Simulation summary

Q: What does SevenNet-l3i5 (machine-learned potential) give for hcp indium metal (remark: doubtful: it relaxed to a cell whose proportions differ from the given one's by over 8%)?
A: The energy difference ΔE with respect to the I4/mmm phase is 4.17 meV per atom.